Computed values

hybrid DFT (HSE06) run on In2Al2PAs3 (P3m1, No. 156), -2.4% isotropic strain within the (10-10) plane finished: computed band gap = 1.62 eV